VNi2Si2 (I4/mmm); BLYP; cell volume: 131.7 Å³; number of atoms in the cell: 10; volume per atom: 13.17 Å³
Hf2VN3 (C2/m); PET-OMat-S (machine-learned potential); unit cell volume: 129.9 Å³; number of formula units Z: 2; volume per atom: 10.82 Å³